DFT results

hcp Cd
functional: DFT (PBEsol)
volume of the conventional unit cell: 42.18 Å³
number of atoms in the cell: 2
volume per atom: 21.09 Å³